DFT results

Task: estimate the PBE result for GeSSeSn in Pmm2, #25.
Answer: cell volume V 100.6 Å³, number of formula units Z 1 and volume per atom 25.16 Å³

Q: What does r2SCAN+rVV10 give for As2Cs4S5 in Cm, #8?
A: The cell volume V is 816.6 Å³ and the number of atoms in the cell is 22.

Task: estimate the PBEsol result for Pt2ScTi in P4/mmm, #123.
Answer: cell volume V (4 atoms) 65.42 Å³ and volume per atom 16.35 Å³

Task: estimate the r2SCAN result for Mg2Sc in Fd-3m, #227.
Answer: cell volume V 560.9 Å³, number of formula units Z 8 and volume per atom 23.37 Å³

Task: estimate the HSE06 result for Ba2O6PbTe in C2/m, #12.
Answer: cell volume V (Z = 2) 323.2 Å³

Q: What does r2SCAN give for F6HgTh in P-6m2, #187?
A: The cell volume V (Z = 1) is 105.0 Å³.

Task: estimate the PBE result for GeHgSc in F-43m, #216.
Answer: cell volume V 279.9 Å³ and number of formula units Z 4

Task: estimate the HSE06 result for MoPd3 in R-3m, #166.
Answer: cell volume V (hexagonal axes, Z = 3) 178.3 Å³ and volume per atom 14.86 Å³